Calculated properties

| Crystal | Space group | Functional | Result |
|---|---|---|---|
| triclinic C14H14O2Se2 | P-1 | r²SCAN with spin–orbit coupling | valence-band spin splitting 0.00 meV; valence-band linear Rashba/Dresselhaus spin-splitting coefficient 0.00 eV Å; magnitude of the conduction-band spin splitting 0.00 meV; spin-splitting coefficient αCB 0.00 eV Å |
| orthorhombic LiInZrS4 | Imma | r²SCAN with spin–orbit coupling | valence-band spin splitting 0.00 meV; valence-band linear Rashba/Dresselhaus spin-splitting coefficient 0.00 eV Å; magnitude of the conduction-band spin splitting 0.00 meV; spin-splitting coefficient αCB 0.00 eV Å |
| cubic Y3Al5S12 | Ia-3d | r²SCAN with spin–orbit coupling | valence-band spin splitting 0.00 meV; valence-band linear Rashba/Dresselhaus spin-splitting coefficient 0.00 eV Å; magnitude of the conduction-band spin splitting 0.00 meV; spin-splitting coefficient αCB 0.00 eV Å |
| triclinic C7H14O2Cl2 | P1 | r²SCAN with spin–orbit coupling | valence-band spin splitting 5 meV; magnitude of the conduction-band spin splitting 0.00 meV |
| RbNaSnO3 | C2/c | r²SCAN with spin–orbit coupling | valence-band spin splitting 0.00 meV; valence-band linear Rashba/Dresselhaus spin-splitting coefficient 0.00 eV Å; magnitude of the conduction-band spin splitting 0.00 meV; spin-splitting coefficient αCB 0.00 eV Å |
| trigonal FrRb2Br3 | P-3m1 | r²SCAN with spin–orbit coupling | valence-band spin splitting 0.00 meV; valence-band linear Rashba/Dresselhaus spin-splitting coefficient 0.00 eV Å; magnitude of the conduction-band spin splitting 0.00 meV; spin-splitting coefficient αCB 0.00 eV Å |
| tetragonal Rb2Au(HF2)F4 | I4/mmm | r²SCAN with spin–orbit coupling | valence-band spin splitting 0.00 meV; valence-band linear Rashba/Dresselhaus spin-splitting coefficient 0.00 eV Å; magnitude of the conduction-band spin splitting 0.00 meV; spin-splitting coefficient αCB 0.00 eV Å |
| monoclinic RhBrCl2 | C2/m | r²SCAN with spin–orbit coupling | valence-band spin splitting 0.00 meV; valence-band linear Rashba/Dresselhaus spin-splitting coefficient 0.00 eV Å; magnitude of the conduction-band spin splitting 0.00 meV; spin-splitting coefficient αCB 0.00 eV Å |
| orthorhombic LiCl·H2O | Cmcm | r²SCAN with spin–orbit coupling | valence-band spin splitting 0.00 meV; valence-band linear Rashba/Dresselhaus spin-splitting coefficient 0.00 eV Å; magnitude of the conduction-band spin splitting 0.00 meV; spin-splitting coefficient αCB 0.00 eV Å |
| monoclinic Pb2ZrTiO6 | Cc | r²SCAN with spin–orbit coupling | valence-band spin splitting 12 meV; valence-band linear Rashba/Dresselhaus spin-splitting coefficient 0.38 eV Å; magnitude of the conduction-band spin splitting 0.00 meV; spin-splitting coefficient αCB 0.09 eV Å |
| monoclinic NaGaS3 | P21 | r²SCAN with spin–orbit coupling | valence-band spin splitting 0.00 meV; valence-band linear Rashba/Dresselhaus spin-splitting coefficient 0.09 eV Å; magnitude of the conduction-band spin splitting 2 meV |
| orthorhombic InSbO4 | Cmmm | r²SCAN with spin–orbit coupling | valence-band spin splitting 0.00 meV; valence-band linear Rashba/Dresselhaus spin-splitting coefficient 0.00 eV Å; magnitude of the conduction-band spin splitting 0.00 meV; spin-splitting coefficient αCB 0.00 eV Å |
| Cs3RbCr2O8 | P-3m1 | r²SCAN with spin–orbit coupling | valence-band spin splitting 0.00 meV; valence-band linear Rashba/Dresselhaus spin-splitting coefficient 0.00 eV Å; magnitude of the conduction-band spin splitting 0.00 meV; spin-splitting coefficient αCB 0.00 eV Å |
| monoclinic Rb2BaMgF6 | P21/c | r²SCAN with spin–orbit coupling | valence-band spin splitting 0.00 meV; valence-band linear Rashba/Dresselhaus spin-splitting coefficient 0.00 eV Å; magnitude of the conduction-band spin splitting 0.00 meV; spin-splitting coefficient αCB 0.00 eV Å |
| As2Se3 | P-3m1 | r²SCAN with spin–orbit coupling | valence-band spin splitting 0.00 meV; valence-band linear Rashba/Dresselhaus spin-splitting coefficient 0.00 eV Å; magnitude of the conduction-band spin splitting 0.00 meV; spin-splitting coefficient αCB 0.00 eV Å |
| triclinic C8H6ClI | P1 | r²SCAN with spin–orbit coupling | valence-band spin splitting 2 meV; magnitude of the conduction-band spin splitting 5 meV |
| cubic BaPa2N4 | Fd-3m | r²SCAN with spin–orbit coupling | valence-band spin splitting 0.00 meV; valence-band linear Rashba/Dresselhaus spin-splitting coefficient 0.00 eV Å; magnitude of the conduction-band spin splitting 0.00 meV; spin-splitting coefficient αCB 0.00 eV Å |
| orthorhombic CsWO2F3 | Imma | r²SCAN with spin–orbit coupling | valence-band spin splitting 0.00 meV; valence-band linear Rashba/Dresselhaus spin-splitting coefficient 0.00 eV Å; magnitude of the conduction-band spin splitting 0.00 meV; spin-splitting coefficient αCB 0.00 eV Å |
| monoclinic Fr3Rb2IO6 | C2/m | r²SCAN with spin–orbit coupling | valence-band spin splitting 0.00 meV; valence-band linear Rashba/Dresselhaus spin-splitting coefficient 0.00 eV Å; magnitude of the conduction-band spin splitting 0.00 meV; spin-splitting coefficient αCB 0.00 eV Å |
| RaCaMgP2 | Cmc21 | r²SCAN with spin–orbit coupling | valence-band spin splitting 8 meV; valence-band linear Rashba/Dresselhaus spin-splitting coefficient 0.18 eV Å; magnitude of the conduction-band spin splitting 0.00 meV |
| Cs3AlF6 | R-3 | r²SCAN with spin–orbit coupling | valence-band spin splitting 0.00 meV; valence-band linear Rashba/Dresselhaus spin-splitting coefficient 0.00 eV Å; magnitude of the conduction-band spin splitting 0.00 meV; spin-splitting coefficient αCB 0.00 eV Å |
| tetragonal RbLiS | P4/nmm | r²SCAN with spin–orbit coupling | valence-band spin splitting 0.00 meV; valence-band linear Rashba/Dresselhaus spin-splitting coefficient 0.00 eV Å; magnitude of the conduction-band spin splitting 0.00 meV; spin-splitting coefficient αCB 0.00 eV Å |
| monoclinic C11H11F3O4 | C2 | r²SCAN with spin–orbit coupling | valence-band spin splitting 0.00 meV; magnitude of the conduction-band spin splitting 0.00 meV |
| triclinic C11H9CdN7O4 | P-1 | r²SCAN with spin–orbit coupling | valence-band spin splitting 0.00 meV; valence-band linear Rashba/Dresselhaus spin-splitting coefficient 0.00 eV Å; magnitude of the conduction-band spin splitting 0.00 meV; spin-splitting coefficient αCB 0.00 eV Å |
| tetragonal MgHg2Cd2Te5 | I-4m2 | r²SCAN with spin–orbit coupling | valence-band spin splitting 0.00 meV; valence-band linear Rashba/Dresselhaus spin-splitting coefficient 0.12 eV Å; magnitude of the conduction-band spin splitting 0.00 meV; spin-splitting coefficient αCB 0.11 eV Å |
| monoclinic RbUO3Br | P21/m | r²SCAN with spin–orbit coupling | valence-band spin splitting 0.00 meV; valence-band linear Rashba/Dresselhaus spin-splitting coefficient 0.00 eV Å; magnitude of the conduction-band spin splitting 0.00 meV; spin-splitting coefficient αCB 0.00 eV Å |
| monoclinic BaHfSi2O7 | C2 | r²SCAN with spin–orbit coupling | valence-band spin splitting 19 meV; magnitude of the conduction-band spin splitting 42 meV; spin-splitting coefficient αCB 0.25 eV Å |
| BaLa2PdO5 | P4/mbm | r²SCAN with spin–orbit coupling | valence-band spin splitting 0.00 meV; valence-band linear Rashba/Dresselhaus spin-splitting coefficient 0.00 eV Å; magnitude of the conduction-band spin splitting 0.00 meV; spin-splitting coefficient αCB 0.00 eV Å |
| Rb2Hg3Br8 | C2/m | r²SCAN with spin–orbit coupling | valence-band spin splitting 0.00 meV; valence-band linear Rashba/Dresselhaus spin-splitting coefficient 0.00 eV Å; magnitude of the conduction-band spin splitting 0.00 meV; spin-splitting coefficient αCB 0.00 eV Å |
| orthorhombic K2Ni3Te4 | Fmmm | r²SCAN with spin–orbit coupling | valence-band spin splitting 0.00 meV; valence-band linear Rashba/Dresselhaus spin-splitting coefficient 0.00 eV Å; magnitude of the conduction-band spin splitting 0.00 meV; spin-splitting coefficient αCB 0.00 eV Å |
| trigonal Tl6O2Se | P31m | r²SCAN with spin–orbit coupling | valence-band spin splitting 0.00 meV; valence-band linear Rashba/Dresselhaus spin-splitting coefficient 0.13 eV Å; magnitude of the conduction-band spin splitting 0.00 meV; spin-splitting coefficient αCB 0.20 eV Å |
| K4CuAgAs2 | C2/m | r²SCAN with spin–orbit coupling | valence-band spin splitting 0.00 meV; valence-band linear Rashba/Dresselhaus spin-splitting coefficient 0.00 eV Å; magnitude of the conduction-band spin splitting 0.00 meV; spin-splitting coefficient αCB 0.00 eV Å |